DFT-r2SCAN predicts that La3Au4Si4 (Immm) has an electronic density of states at the Fermi level N(EF) of 0.26 per eV per atom.
r²SCAN+rVV10 gives YBi3S6 (P21/m) an average electron effective mass of 0.78 mₑ.
r²SCAN+rVV10 predicts that the (10-13) surface of lanthanum europium oxide (La2EuO3) (P-3m1, #164) has a surface energy of 1.05 J m⁻².
DFT-r2SCAN predicts that magnesium niobium oxide (MgNb2O6) (C2/m, #12) (remark: has imaginary modes) has a min. phonon freq. (imag. as negative) of -91 1/cm, a phonon cut-off frequency ν_max of 909 1/cm and a highest LO phonon frequency at Γ of 906 1/cm.
HSE06 + SOC predicts that the junction between In0.8125Ga0.1875As and InAs, strained to InAs (001) has a CBO (InAs relative to In0.8125Ga0.1875As) of -0.018 eV, a VBO (In0.8125Ga0.1875As relative to InAs) of 0.056 eV, a calculated band gap of In0.8125Ga0.1875As of 0.262 eV and a calculated band gap of InAs of 0.300 eV.
DFT-r2SCAN gives Zr2RhAs (Amm2) a ρλ along the worst axis of 27.7 ×10⁻¹⁶ Ω m².
r²SCAN+rVV10 gives the (103) surface of SbAsSe3 (Pnma, #62) a surface energy of 0.28 J m⁻².
DFT-r2SCAN gives intermetallic SrCaZnAl (Amm2, #38) (remark: metallic, and in good metals electrons carry most of the heat) a B/G of 1.73, a speed of longitudinal sound waves of 4.33 km/s, a S-wave velocity VS of 2.48 km/s, a Debye-averaged speed of sound of 2.75 km/s, a ΘD of 264 K and a minimum lattice contribution to the thermal conductivity of 0.54 W/(m·K).
r²SCAN with HSE06 band edges predicts that VSn2 on GaAs(001) (remark: this method failed its lab check) has an n-type SBH of 0.56 eV and a p-type SBH of 0.67 eV.
r²SCAN + SOC gives cesium uranium vanadium oxide (Cs4U2V2O13) (Pmmn, #59) a valence-band spin-splitting energy of 0.00 meV, a k-linear spin-splitting coefficient of the valence band of 0.00 eV Å, a spin splitting of the conduction band of 0.00 meV and a linear spin-splitting coefficient of the conduction band of 0.00 eV Å.
DFT-r2SCAN predicts that ZnO (10-10) covered by VPt3 has an interfacial energy σ of 1.20 J m⁻².
r²SCAN+rVV10 predicts that Y8IrGe3Te4 (R-3m, #166) has a DOS at the Fermi level (SOC included) of 0.42 per eV per atom.
DFT-r2SCAN predicts that cobalt manganese sulfide (CoMn2S4) (Fd-3m, #227) has a shortest Co–S distance of 2.22 Å and a shortest Mn–S distance of 2.43 Å.
r²SCAN+rVV10 gives amorphous (Al2O3)0.504(HfO2)0.496 (remark: a learned potential made the glass; this method failed its lab check; its conductivities tend to be low) an Allen–Feldman thermal conductivity κAF at room temperature of 0.985 W/(m·K) and a thermal diffusivity D at room temperature of 0.396 mm²/s.
DFT-r2SCAN gives BaAg2SiS4 (I222, #23) a harmonic average of the effective mass of holes over crystal directions of 0.463 mₑ.
MGGAC gives the (110) surface of Nb2WMo (F-43m) (4.5 Å film) (remark: doubtful) a work function φ of 4.53 eV.
DFT-r2SCAN predicts that Lu6RuO12 (R-3) has an average Bader volume of Lu of 11.7 Å3, an average Bader volume of Ru of 9.8 Å3 and an average Bader volume of O of 13.3 Å3.
r²SCAN shifted to the HSE06 gap predicts that lithium copper plutonium selenide (LiCuPuSe3) (Cmcm, #63) has a refractive index along the a axis at 589 nm of 2.39, a refractive index at 589 nm for light polarized along b of 3.17 and a refractive index for 589 nm light polarised parallel to the c-axis of 1.24.
DFT-r2SCAN gives intermetallic TiNbCr4 (F-43m, #216) (remark: without LO-TO splitting) a highest phonon wavenumber at q = 0 (without LO–TO splitting) of 416 1/cm.
DFT-r2SCAN predicts that intermetallic La2AuGa3Al4 (P-4m2, #115) has a spectral extent of optical hyperbolicity of 0.00 eV and an interband ε2 averaged over 800–2500 nm of 48.
DFT-r2SCAN gives intermetallic Y2Pd3 (Immm, #71) an imaginary dielectric function ε2 (interband only) at 0.5 eV of 51, an imaginary dielectric function ε2 (interband only) at 0.75 eV of 30, an imaginary dielectric function ε2 (interband only) at 1 eV of 19, an imaginary dielectric function ε2 (interband only) at 1.25 eV of 21, an imaginary dielectric function ε2 (interband only) at 1.5 eV of 18 and an imaginary dielectric function ε2 (interband only) at 2 eV of 12.
r²SCAN+U shifted to the HSE06 gap predicts that sodium lithium cobalt oxide (NaLiCoO3) (C2/c, #15) has a calculated blueshift of the absorption onset from the bandgap of 0.07 eV, an energy at which direct absorption first reaches 10 per micrometre of 2.37 eV, an optical absorption coefficient for vertical transitions at a wavelength of 589 nm of 0.00 per μm and an ideal PCE at 0.5 μm absorber thickness (direct transitions only) of 15.0 %.
DFT-r2SCAN predicts that intermetallic Sc2Cu2Ag (P4/mbm, #127) has a plasma frequency ωp of 3.64 eV, a square root of the mean-square Fermi velocity of 3.41 ×10⁵ m/s, a product of resistivity and mean free path of 14.5 ×10⁻¹⁶ Ω m², a plasma frequency along the direction where it is lowest of 3.27 eV, an ωp,max of 4.30 eV and a best-axis ρλ of 11.7 ×10⁻¹⁶ Ω m².
DFT-r2SCAN predicts that EuMoO4F (P2_1/c, #14) has a B/G of 2.27, a speed of longitudinal sound waves of 4.84 km/s, a S-wave velocity VS of 2.55 km/s, a Debye-averaged speed of sound of 2.85 km/s, a ΘD of 348 K and a minimum lattice contribution to the thermal conductivity of 0.93 W/(m·K).
DFT-r2SCAN predicts that tantalum niobium arsenide (TaNb2As) (I-4, #82) has a principal component of the electric field gradient at the tantalum site of -22.8 ×10²¹ V/m², an electric field gradient asymmetry η at the tantalum nucleus of 0.08, a size of the Ta NMR quadrupolar coupling CQ of 1745 MHz, a highest ν_NQR(Ta) of 374 MHz, a principal component of the electric field gradient at the arsenic site of 6.39 ×10²¹ V/m² and an electric field gradient asymmetry η at the arsenic nucleus of 0.56.
r²SCAN+rVV10 gives Sb2TeI (R-3m, #166) an elastic shear modulus of 13 GPa and a modulus of elasticity in tension of 34 GPa.
DFT-r2SCAN gives calcium platinum silicide (Ca2PtSi3) (Fmmm, #69) a calcium 3d density of states at the Fermi energy per eV per calcium atom of 0.25, a platinum 5d density of states at the Fermi energy per eV per platinum atom of 0.20 and a silicon 3p density of states at the Fermi energy per eV per silicon atom of 0.35.
DD-r²SCANH predicts that strontium gallium selenide (Sr2GaSe4) (P2_1/c, #14) has a calculated lowest direct bandgap of 1.924 eV.
BEEF-vdW gives TiW7 (P4/mmm) an average volume per atom of 16.1 Å^3/atom.
HSE06 + SOC gives holes in TlP5 (Pmc21) a Seebeck coefficient (1e+18 cm⁻³ doping, 600 K) of 701 μV/K, a Seebeck coefficient (1e+19 cm⁻³ doping, 600 K) of 503 μV/K, a Seebeck coefficient (1e+20 cm⁻³ doping, 600 K) of 309 μV/K and a Seebeck coefficient (1e+21 cm⁻³ doping, 600 K) of 137 μV/K.
PBEsol+DMFT at 600 K with a fixed double counting gives intermetallic Sr6CoRh3 (P6_3/mcm, #193) (double counting: fixed, bands: pbesol, kelvin: 600) a share of the density of states projected onto magnetic ions at the poorer gap edge in dynamical mean-field theory (0 if there is no gap or a wide band sets it) of 0.00 %.
r²SCAN+rVV10 predicts that the LaOBr (001)/Pt (001) interface (remark: this method failed a lab check: a work of adhesion's change between two substrates) has a work of separation of 0.60 J m⁻², a W_adh (upper limit 2 × metal surface energy) of 0.60 J m⁻² and a contact angle θ of 140 °.